Computed values

* ScBi2TiO6 (R3): PBE unit cell volume (hexagonal axes, Z = 3) 397.5 Å³
* antifluorite sodium oxide: LDA unit-cell volume (Z = 4) 159.1 Å³